1. KPb2Cl5 in Cmmm: r²SCAN+rVV10 mass per unit volume 4.06 g/cc, ΔE vs. competing phases 120 meV atom⁻¹, cohesive energy 3.26 eV/atom [measured: KPb2Cl5 (monoclinic, P21/c): density 4.63 g/cm³]
2. chalcopyrite silver aluminum diselenide: r²SCAN+rVV10 mass per unit volume 5.01 g/cc, ΔE vs. competing phases -40 meV atom⁻¹, cohesive energy 3.79 eV/atom [measured: density 5.07 g/cm³ (chalcopyrite, X-ray)]
3. Bi₂Ti₂N in P-3m1: r²SCAN mass per unit volume 8.58 g/cc, total DOS at the Fermi energy 0.471 per eV per atom
4. As₂O₃Te₂Cl₈ in P-43m: r²SCAN+rVV10 mass per unit volume 2.81 g/cc, ΔE vs. competing phases 52 meV atom⁻¹, cohesive energy 2.93 eV/atom
5. Re₂Hf in P6₃/mmc: PBEsol mass per unit volume 18.09 g/cc, total DOS at the Fermi energy 0.74 per eV per atom
6. InYN₂ in R-3m: PBEsol mass per unit volume 7.169 g/cc, mean nearest-neighbour distance 2.370 angstrom, lattice parameter along the a axis 3.387 angstrom, c-axis lattice parameter 32.41 angstrom, average of the 6 shortest interatomic distances from the Y site 2.392 angstrom
7. TiReTc in P4/mmm: r²SCAN mass per unit volume 12.44 g/cc, cohesive energy 6.54 eV/atom, total DOS at the Fermi energy 0.533 per eV per atom
8. Nb₂CrO₆ in P4₂/mnm: r²SCAN+U+rVV10 mass per unit volume 5.55 g/cc, ΔE vs. competing phases 4 meV atom⁻¹
9. Mo₂AcRbO₈ in I-4: r²SCAN mass per unit volume 5.42 g/cc, cohesive energy 5.83 eV/atom
10. NdRu2BeGa2 in P4/mmm: PBE mass per unit volume 8.04 g/cc, ΔE vs. competing phases 0 meV atom⁻¹, total DOS at the Fermi energy 0.40 per eV per atom
11. SnPO3F in R3: r²SCAN mass per unit volume 3.39 g/cc, ΔE vs. competing phases 34 meV atom⁻¹, cohesive energy 4.88 eV/atom
12. cesium tetrafluoroaurate(III) in Immm: r²SCAN mass per unit volume 5.94 g/cc, ΔE vs. competing phases -111 meV atom⁻¹, cohesive energy 3.24 eV/atom
13. chromous chloride in Pnnm: r²SCAN mass per unit volume 2.93 g/cc, ΔE vs. competing phases -44 meV atom⁻¹, cohesive energy 3.43 eV/atom [measured: density 2.878 g/cm³ (orthorhombic), cohesive energy 3.58 eV per atom (heats of formation)]
14. half-Heusler NiLuSb in F-43m: r²SCAN mass per unit volume 9.79 g/cc, ΔE vs. competing phases -149 meV atom⁻¹, cohesive energy 4.80 eV/atom
15. AuCl in Cmcm: r²SCAN+D4 mass per unit volume 7.94 g/cc, ΔE vs. competing phases 64 meV atom⁻¹ [measured: AuCl (I41/amd): density 7.8 g/cm³ (293 K, pycnometry)]
16. RhKO₂ in R-3m: PBE mass per unit volume 5.57 g/cc, ΔE vs. competing phases -12 meV atom⁻¹, cohesive energy 4.26 eV/atom
17. Be3Zn2SiP2 in Imm2: r²SCAN mass per unit volume 3.45 g/cc, cohesive energy 3.27 eV/atom, total DOS at the Fermi energy 0.052 per eV per atom
18. RuRbO₂F₂ in P4/mmm: r²SCAN+rVV10 mass per unit volume 4.79 g/cc, cohesive energy 4.45 eV/atom, total DOS at the Fermi energy 0.36 per eV per atom
19. IrTlCs₂Br₆ in Fm-3m: PBEsol mass per unit volume 5.63 g/cc
20. Ir₈Os₃Lu₅B₂ in C2/m, spin-paired calculation: r²SCAN mass per unit volume 17.34 g/cc, cohesive energy 7.10 eV/atom, total DOS at the Fermi energy 0.694 per eV per atom
21. Li3Mn3SiAs2 in P-62m: r²SCAN mass per unit volume 4.28 g/cc, cohesive energy 3.12 eV/atom, total DOS at the Fermi energy 0.20 per eV per atom
22. Au₄Ti in I4/m: r²SCAN mass per unit volume 16.37 g/cc, total DOS at the Fermi energy 0.45 per eV per atom
23. Ta₂EuO₆ in P4/mmm: r²SCAN mass per unit volume 8.23 g/cc, cohesive energy 7.17 eV/atom, total DOS at the Fermi energy 0.30 per eV per atom
24. Li₂CoPO₄F in Pnma: r²SCAN+U+rVV10 mass per unit volume 3.48 g/cc, ΔE vs. competing phases 2 meV atom⁻¹